First-principles data

Task: estimate the PBEsol+DMFT result for monoclinic Sc$_2$CoSnGe [C2/m].
Answer: electronic heat capacity coefficient γ 7.950 mJ/(mol K²)

Q: What does DFT (r2SCAN) give for orthorhombic LaMgNiAl [Cmc2$_1$]?
A: The energy above hull is 27 meV/atom, the cohesive energy is 3.87 eV/atom, the states at Fermi level is 0.36 per eV per atom, the unenhanced Sommerfeld coefficient is 3.40 mJ/(mol K²) and the density is 5.07 g/cm³.

Q: What does r²SCAN+rVV10 give for orthorhombic Cs$_5$Nb$_2$S$_4$Br$_9$ [Immm]?
A: The vibrational entropy (50 K) is 184 J/(mol K), the vibrational entropy (100 K) is 402 J/(mol K), the vibrational entropy (200 K) is 688 J/(mol K), the vibrational entropy (298 K) is 872 J/(mol K), the vibrational entropy (600 K) is 1210 J/(mol K) and the vibrational entropy (1000 K) is 1462 J/(mol K).

Task: estimate the r²SCAN, harmonic, at constant volume result for Mn3Co3Ga2 [R3m].
Answer: harmonic heat capacity at 298 K by r2SCAN 182.4 J/(mol K)

Task: estimate the PBEsol+DMFT result for tetragonal TiNb$_2$In [P4$_2$/mmc].
Answer: electronic heat capacity coefficient γ 15.580 mJ/(mol K²)

Task: estimate the DFT (r2SCAN) result for tetragonal BaSrMg$_2$Si$_2$ [P4mm].
Answer: isochoric heat capacity (50 K) 42.0 J/(mol K), isochoric heat capacity (100 K) 91.2 J/(mol K), isochoric heat capacity (200 K) 129.6 J/(mol K), isochoric heat capacity (298 K) 139.8 J/(mol K), isochoric heat capacity (600 K) 147.0 J/(mol K) and isochoric heat capacity (1000 K) 148.8 J/(mol K)

Task: estimate the PBEsol+DMFT result for monoclinic Zr$_2$V$_2$CN$_3$ [Pm].
Answer: electronic heat capacity coefficient γ 11.144 mJ/(mol K²)

Q: What does DFT (r2SCAN) give for tetragonal GdOs$_2$GeSi [I4mm]?
A: The energy above hull is 6 meV/atom, the cohesive energy is 6.36 eV/atom, the states at Fermi level is 0.55 per eV per atom, the unenhanced Sommerfeld coefficient is 6.50 mJ/(mol K²), the density is 12.22 g/cm³ and the formation energy with spin-orbit coupling is -0.587 eV/atom.